Calculated properties

Formula  Symmetry  System  Functional  Remark  Result
Si_Ga at the Pt(311)/GaN(10-10) interface  -  sheet concentration of 2.02×10¹⁴ atoms/cm²  DFT (r2SCAN)  a lone dopant may differ; an idealized interface; this method failed its lab check on Si and Ge  relative energy (Ga site in bulk-like GaN vs. main interface site) 1.84 eV; relative energy (Ga-site substitution in the 6th GaN atomic layer vs. main interfacial site) 1.24 eV; energy relative to the main interface site (Ga site, third atomic layer of GaN) 0.43 eV; E_rel (Ga site, GaN atomic layer 2, main interface site = 0) 0.00 eV; relative energy E_rel at the gallium site in the 1st atomic plane of GaN (main interface site taken as zero) 0.41 eV
InSc3O6  #148  -  DFT (PBEsol)  -  lowest zone-center optical phonon frequency (negative if imaginary) 134.0 cm-1; ε∞ (isotropic average) 4.505; mean κ_lat (T = 300 K) 8.962 W m-1 K-1; phonon thermal conductivity perpendicular to the c-axis at 300 K 10.04 W m-1 K-1; isotopically pure lattice thermal conductivity κ_pure at 300 K, averaged over x, y and z 8.966 W m-1 K-1; long-wavelength refractive index n∞ averaged over polarisation directions 2.123
InTeH  P1  Zr substituting for In (site 2 of 2), 1 in 8  rVV10  doubtful: the moment doesn't fit the electron count, so bands are partly filled on this k-mesh  net spin magnetisation per cell 0.779 Bohr magnetons; largest single-site spin moment (m_max) 0.286 Bohr magnetons
2H-aluminum nitride  -  defect pair of C on the N site and Hf on the Al site  PBE0  -  binding energy (C_{N}^{×} + Hf_{Al}^{•} ⇌ (C_{N}-Hf_{Al})^{•}, energy released on pairing) 0.32 eV; binding energy (C_{N}′ + Hf_{Al}^{•} ⇌ (C_{N}-Hf_{Al})^{×}, energy released on pairing) 0.96 eV; binding energy (C_{N}′ + Hf_{Al}^{×} ⇌ (C_{N}-Hf_{Al})′, energy released on pairing) 0.31 eV
Zr4AuC3  #194  -  DFT (r2SCAN)  metallic, and in good metals electrons carry most of the heat  B/G ratio 2.05; longitudinal acoustic velocity 6.00 km/s; shear sound velocity 3.26 km/s; mean sound speed 3.64 km/s; Debye temp. 439 K; minimum lattice thermal conductivity 1.1 W m-1 K-1
LaCoZn3  Pm-3m  at 15 GPa  DFT (r2SCAN)  -  volume per atom 16.9 Å³/atom
Zn3Mn9O16  #115  temp. 300 K  r2SCAN+U  -  lattice thermal conductivity along the a axis within a single 100 nm grain 10 W m-1 K-1; intragrain lattice thermal conductivity along b for a grain size of 100 nm 10 W m-1 K-1; lattice thermal conductivity along the c axis within a single 100 nm grain 4.6 W m-1 K-1
HfZrRu2Sb2  #115  -1.2% [110] uniaxial strain  hybrid DFT (HSE06)  -  electronic density of states near the Fermi level (within about 0.2 eV) 1.012 states/eV per atom; E(ε) − E(0) 1.491 meV atom⁻¹; axial stress under uniaxial loading (tensile positive) -1.969 GPa
Ba3Sr2In4  #164  -  DFT (r2SCAN)  -  electric field gradient (EFG) Vzz at strontium nuclei 0.77 ×10²¹ V/m²; Sr-site field-gradient asymmetry parameter 0.00; size of the Sr NMR quadrupolar coupling CQ 5.68 MHz; highest-frequency Sr NQR line 0.947 MHz
Zn3CdGa2N2O4  #1  -0.75% [100] uniaxial strain  PET-MAD-S 1.6 (machine-learned potential)  -  volume per atom 12.3 Å³/atom
MoSi2-type Ti2Pd  -  -  r2SCAN+DMFT at 600 K with a fixed double counting, paramagnetic  -  Eg (DMFT, paramagnetic) 0.0 eV; mass enhancement m*/m from DFT+DMFT 1.10; DMFT Sommerfeld coefficient per mole of formula units 4.6 mJ/(mol K²); largest DMFT instantaneous on-site magnetic moment (z component) 1.63 Bohr magnetons; maximum persistent local moment μ_loc (one Cartesian component, paramagnetic DMFT) 0.10 Bohr magnetons
amorphous WO3  -  interstitial Ti, mean over sites, Fermi level at the valence band's top, against ω-Ti  DFT (r2SCAN)  the same calculation in HSE06 failed its lab check; a learned potential made the glass  defect formation enthalpy in charge state +4 -12.59 eV; defect formation enthalpy in charge state +3 -10.40 eV
h-boron nitride  -  defect pair of Al on the B site and a B antisite on the N site  hybrid DFT (HSE06)  -  binding energy (Fermi energy at mid-gap, energy released on pairing) 0.71 eV; binding energy (neutral defects, energy released on pairing) 0.71 eV
HfPb2GeO8  Cmm2  on the lattice of HfSn2GeO8  DFT (PBEsol)  doubtful  ε(0) 24.4
Hf2Ir6C  Fm-3m  -  MACE-MPA-0 (machine-learned potential)  -  bulk elastic modulus 264 GPa
amorphous HfO2 with a crystalline Pt3Ta overlayer  -  -  r2SCAN with HSE06 band edges  a learned potential made the glass; doubtful  p-type Schottky barrier 3.301 eV
Sn2Si7C  #160  under biaxial strain of +1.5% in the (0001) plane  OFR2  -  computed E_gap 0.00 eV
cubic scandium oxide  -  defect pair of Zr on the Sc site and Zr on the Sc site  PBE0  -  binding energy (Zr_{Sc}^{•} + Zr_{Sc}^{•} ⇌ (Zr_{Sc}-Zr_{Sc})^{••}, energy released on pairing) -0.27 eV; binding energy (Zr_{Sc}′ + Zr_{Sc}^{•} ⇌ (Zr_{Sc}-Zr_{Sc})^{×}, energy released on pairing) 0.69 eV; binding energy (Zr_{Sc}′ + Zr_{Sc}^{×} ⇌ (Zr_{Sc}-Zr_{Sc})′, energy released on pairing) 0.41 eV; binding energy (Zr_{Sc}′ + Zr_{Sc}′ ⇌ (Zr_{Sc}-Zr_{Sc})′′, energy released on pairing) -0.01 eV
RbCdIrH6  #216  -  DFT (PBEsol)  -  enthalpy of formation -0.10 eV per atom
amorphous Ta0.6Si0.4O2.3/In2AsP interface  -  -  r2SCAN with hybrid band edges  a learned potential made the glass; this method failed its lab check  electron injection barrier 2.544 eV; hole injection barrier 3.091 eV
BaPtSn3  #107  -  DFT (r2SCAN)  -  unscreened plasma energy of the conduction electrons 4.24 eV; smallest principal Drude plasma energy ħω_p 3.73 eV; lowest-energy plasmon 11.93 eV; opaque-surface solar absorptance α_sol 42 %; daylight transmission at 10 nm thickness 21 %; hyperbolic bandwidth 0.00 eV
FeNi3Ga2  #164  -  DFT (r2SCAN)  -  plasma energy 3.84 eV; root-mean-square Fermi velocity 3.38 ×10⁵ m/s; ρ0 × λ 12.8 ×10⁻¹⁶ Ω m²; lowest Drude plasma frequency 3.01 eV; max. plasma freq. 4.19 eV; product of resistivity and electron mean free path along the most favourable axis 11.4 ×10⁻¹⁶ Ω m²
NaBaBO3  #12  electrons as charge carriers  r2SCAN with spin–orbit coupling  -  thermoelectric power at 900 K and a carrier density of 1e+18 cm⁻³ -575 uV/K; thermoelectric power at 900 K and a carrier density of 1e+19 cm⁻³ -378 uV/K; thermoelectric power at 900 K and a carrier density of 1e+20 cm⁻³ -190 uV/K; thermoelectric power at 900 K and a carrier density of 1e+21 cm⁻³ -57 uV/K
PZT 75/25  #107  -  DFT (r2SCAN)  -  Grüneisen constant of the highest-wavenumber vibration at the Brillouin zone centre 0.43; pressure derivative of the highest zone-centre vibrational frequency 3.17 cm⁻¹ per GPa; maximum phonon frequency ω_max at the Gamma point (no NAC) 820 cm-1; pressure coefficient of the highest-frequency Raman-active mode 3.17 cm⁻¹ per GPa; bulk modulus under hydrostatic pressure 113 GPa
LuBi(BO3)2  #148  N on the O site  hybrid DFT (HSE06)  -  (+1/0) CTL above the VBM 0.66 eV; (+1/0) CTL below the CBM 4.59 eV; (0/−1) CTL above the VBM 1.60 eV; (0/−1) CTL below the CBM 3.65 eV
In5Ga2Sn4  #12  -  SOGGA  -  electronic density of states near the Fermi level (within about 0.4 eV) 0.476 states/eV per atom
KSr2InBr6  #146  -  MACE-MPA-0 (machine-learned potential)  -  bulk elastic modulus 18 GPa
Ba3Rh2ZrO9  P63/mmc  -  DFT (r2SCAN)  -  net magnetization 0.13 μB per atom
K3RuO4F  #140  -  DFT (r2SCAN)  -  antiferromagnetic-to-paramagnetic transition temperature 8.9 K; T_ord (mean field) 13 K; Curie-Weiss temperature θCW -13 K; magnon energy bandwidth 3.5 meV; maximum spin-wave velocity 2.3 km/s; velocity of the slowest spin waves 1.2 km/s
Ba2Ca3Ag2  C2/m  -  DFT (r2SCAN)  -  enthalpy of formation -0.16 eV per atom
La2Ni4PdGa3  #115  -  DFT (r2SCAN)  -  (ρλ)_max (worst transport axis) 21.6 ×10⁻¹⁶ Ω m²; transport spin polarization 23 %
Ag3Au8In  #10  -  DFT (r2SCAN)  -  average imaginary part of the interband relative permittivity (800–2500 nm) 23